Crystal  Symmetry  System  Method  Remark  Result
neodymium(0001) grown on ScPd₃(111)  -  -  r²SCAN+rVV10  -  ideal work of separation 3.20 J m-2; shortest film–substrate distance 2.70 Å; Φ(Nd) − Φ(ScPd₃) -1.14 eV
Zn₃Mg₂S₅  Imm2, No. 44  +1% strain applied along the [010] axis  HSE06  -  calculated minimum direct band gap 3.646 eV; total energy per atom referenced to zero strain 0.426 meV/atom; axial stress under uniaxial loading (tensile positive) 0.749 GPa
Mn₂PO₄Cl  Pna2₁, No. 33  -  r²SCAN+U  -  phonon cut-off frequency ν_max 1101 cm⁻¹; frequency of the highest longitudinal optical (LO) mode at the Γ point 1098 cm⁻¹; ⟨ωph⟩ 393 cm⁻¹; θD (from mean phonon frequency) 753 K; maximum phonon gap 313 cm⁻¹; E_ZPE 73.0 meV/atom
AlB₅N₆  P3m1, No. 156  under an applied pressure of 2.5 GPa  PBEsol  -  calculated minimum direct band gap 4.414 eV
TiCaTeO₆  P312, No. 149  conduction electrons  r²SCAN + spin-orbit coupling  -  Seebeck coefficient S at T = 300 K and doping concentration 1e+18 cm⁻³ -503 μV/K; Seebeck coefficient S at T = 300 K and doping concentration 1e+19 cm⁻³ -308 μV/K; Seebeck coefficient S at T = 300 K and doping concentration 1e+20 cm⁻³ -134 μV/K; Seebeck coefficient S at T = 300 K and doping concentration 1e+21 cm⁻³ -40 μV/K
Pd9Pt2Bi  P4/mmm  -  r²SCAN  -  N(EF) with SOC 1.24 per eV per atom
Ru2Si3  Pbcn  (100) surface, ending in half a plane of Si over Si and 2 Ru  r²SCAN  -  WF 4.88 eV
In₄Ag₅Ba₂  Fmmm, No. 69  -  r²SCAN  -  maximum ρλ over the transport axes 25.5 ×10⁻¹⁶ Ω m²
Ra₂FeHP₄O₁₄  P1, No. 1  -  r²SCAN+U  -  zz component of the Fe electric-field-gradient tensor in its principal axis system 1.47 ×10²¹ V/m²; EFG asymmetry (Fe) 0.34; zz component of the H electric-field-gradient tensor in its principal axis system 1.84 ×10²¹ V/m²; EFG asymmetry (H) 0.18; size of the H NMR quadrupolar coupling CQ 0.127 MHz; highest-frequency H NQR line 0.101 MHz
MoK₂OCl₅  Pnma, No. 62  -  r²SCAN+U+rVV10  -  nearest-neighbour Mo–O distance 1.66 Å; nearest-neighbour Mo–Cl distance 2.41 Å; nearest-neighbour K–Cl distance 3.18 Å
weberite-type NbGd₃O₇(011) surface  Cmcm, No. 63  outermost layer O, subsurface 2 O  r²SCAN  -  vertical relaxation of surface oxygen (negative towards the centre of the slab) 0.01 Å
In₂MgF₄(010) surface  C2/c, No. 15  outermost layer 2 In, subsurface 2 F and MgF₂, from the bulk band edges  HSE06  -  CBM depth below vacuum 2.65 eV
Ho2MgTe4  Fd-3m  (100) surface  HSE06, as a correction to r²SCAN  4f levels left out  surface IP (HSE06) 5.94 eV; surface electron affinity (EA) from the HSE06 hybrid functional 4.65 eV
YCu2Al3  P6/mmm  -  r²SCAN  -  lowest optical-branch frequency at the BZ center (negative for an imaginary mode) 126.0 cm⁻¹
ThPtIn  P-62m  (11-21) surface, ending in 2 Pt over 2 Th and, on the other side, ending in PtIn over Th  r²SCAN  -  average surface energy 1.23 J m-2; mean direction-averaged surface stress (tensile positive) 1.9 N/m
Sr₂TlIO₆  R3, No. 146  -  r²SCAN + spin-orbit coupling  -  band gap Eg including spin-orbit coupling (r2SCAN) 2.85 eV
Fe₂NbSc  P4/mmm, No. 123  -  r²SCAN  -  N_3d(EF) of Sc in states/(eV·Sc atom) 0.24; N_4d(EF) of Nb in states/(eV·Nb atom) 0.22; N_3d(EF) of Fe in states/(eV·Fe atom) 0.25
Cu₃PdN  Pm-3m, No. 221  S(N), substitution level 1/8  PBEsol  -  density of states N(E) averaged over approximately EF ± 0.4 eV 0.167 states/eV per atom
Al₅Ir₂(10-10) surface  P6₃/mmc, No. 194  outermost layer a half-occupied layer of Al, subsurface Al  r²SCAN  -  vertical relaxation of surface aluminum (negative towards the centre of the slab) -0.08 Å
Al₅PtCu₄  P4/mmm, No. 123  -  HSE06  doubtful: it includes the strain energy of another functional's geometry  formation energy -0.36 eV atom⁻¹
C₁₀H₁₀N₂O₂S  Cc, No. 9  -  r²SCAN+rVV10  -  B/G ratio 3.65; longitudinal sound velocity 3.32 km/s; transverse elastic wave velocity vt 1.49 km/s; vm 1.68 km/s; θ_Debye 232 K; lower limit of lattice thermal conductivity 0.76 W/(m K)
Zn₄KP₃  R-3m, No. 166  C(P), Wyckoff site 3b, x = 0, y = 0, z = 0.5, growth conditions minimizing the defect formation energy  r²SCAN with HSE06 band edges  -  ΔEf(q = 0) with the Fermi energy at the VBM 2.60 eV; ΔEf(q = -1) with the Fermi energy at the VBM 2.61 eV
Ga₂CoIr₂FeMn₂  P-4m2, No. 115  -  MACE-MPA-0 (machine-learned potential)  -  lowest optical-branch frequency at the BZ center (negative for an imaginary mode) 68.68 cm⁻¹
AuCoF₅  C2/c, No. 15  -  r²SCAN+U  -  net spin moment 0.00 Bohr magnetons per atom